Computed values

Formula, Space group, System, Functional, Work function [eV], lab value
MoW, Amm2, "(010) face, 8.9 Å thick", v2-sregTM, 4.84, -
full-Heusler AlFeCo2, -, "(111) face, top layer a half-occupied layer of Co, then Al", DFT-r2SCAN, 4.23, -
Fe2Y5Te2, Cmcm, "(001) face, top layer Te, then Y", r2SCAN+rVV10, 3.78, -
Mn3Cr2V4, P-3m1, "(10-10) face, 13.9 Å thick", HSEsol, 4.19, -
pyrite-type CuS2, -, (210) face, DFT-r2SCAN, 5.40, -
CuNi6Zr2, C2/m, "(100) face, NSP calculation", DFT-r2SCAN, 4.05, -
Sn2Ag8Mg, C2/m, "(001) face, 12.7 Å thick", HSEsol, 4.33, -
B8 AlP, -, "(11-20) face, 8.9 Å thick", DFT (LDA), 5.49, -
Pt2Ta, Immm, (110) face, DFT-r2SCAN, 4.96, -
RhPtTe4, P2/m, "(100) face, top layer 2 Te, then PtRh", r2SCAN+rVV10, 5.09, -
V2CsOS2, P4/mmm, "(101) face, top layer a half-occupied layer of VO, then S", DFT-r2SCAN, 3.13, -
distorted rutile MoO2, -, (010) face, DFT-r2SCAN, 5.46, MoO2 (P21/c): work function 5.9 eV (photoemission spectroscopy)